We ran r²SCAN+rVV10 on Na(CH$_4$ON$_2$)Cl·H$_2$O (C2) and found that its modulus of rigidity (G) is 8.3 GPa, its modulus of elasticity is 21.8 GPa, its Poisson ratio (ν) is 0.31, its ρ$_{calc}$ is 1.63 g cm⁻³, its hydrostatic bulk modulus is 18.4 GPa and its universal anisotropy index A^U is 1.9.
When Lu$_4$Ni$_3$Si$_3$I (P6$_3$/mmc) is calculated with r²SCAN, the modulus of rigidity (G) is 38 GPa and the modulus of elasticity is 100 GPa.